First-principles data

| formula | symmetry | functional | maximum zone-centre phonon frequency ω_max of the modelled cell [cm⁻¹] |
|---|---|---|---|
| Ga2CO | P-4m2 | r²SCAN | 764.6 |
| zinc-blende ScN | F-43m | GGA-PBEsol | 601.7 |
| Rb₂Po | I4/mmm | r²SCAN | 85.08 |
| SnC | P4₂/mnm | GGA-PBEsol | 682.4 |